compound & symmetry & system & functional & result \\
\hline
CaAg2CuF6 & P2_1/c & - & DFT (r2SCAN) & electron effective mass for density of states calculations 12 m_e; effective conduction band density of states (300 K) 9.8e+20 per cm³; ΔE to next CB (same spin) 0.00 eV; absolute energy difference between the majority- and minority-spin conduction band edges 0.74 eV; hole mass 14 m_e; hole density-of-states effective mass 9.9 m_e \\
α-magnesium silver antimonide & - & - & r²SCAN+rVV10 & magnetic moment 0.00 μB/atom \\
Y2ZrScP2 & Immm & (001)-plane biaxial strain: +0.8% & DFT (r2SCAN) & lowest ω_opt(Γ) (< 0 if imaginary) 123.2 cm-1 \\
Y2Cr2C3 & C2/m & +2% biaxial strain in the (001) plane & PET-OMat-S (machine-learned potential) & strain energy Es 8.250 meV per atom; average of the two in-plane principal stresses (tension taken as positive) 4.688 GPa \\